DFT results

With r2SCAN, we obtain for Y3IrAu2 (P4/mmm) an interband ε2 (3 eV) of 8.7 and an interband ε2 (5 eV) of 8.9.
With r2SCAN, we obtain for a self-trapped hole (STH) in hafnium zirconium oxide (HfZrO4) (P2_1) a trapping energy of 0.58 eV, a level above valence band of 1.62 eV, a distortion energy of 1.04 eV and a hopping barrier of 0.22 eV.